Calculations on YCoNi2Ga4 (space group R-3m) with r2SCAN yield an Y 4d partial density of states at the Fermi level per eV per Y atom of 0.59, a Co 3d partial density of states at the Fermi level per eV per Co atom of 0.67, a Ni 3d partial density of states at the Fermi level per eV per Ni atom of 0.44, a Ga 4s partial density of states at the Fermi level per eV per Ga atom of 0.029 and a Ga 4p partial density of states at the Fermi level per eV per Ga atom of 0.24.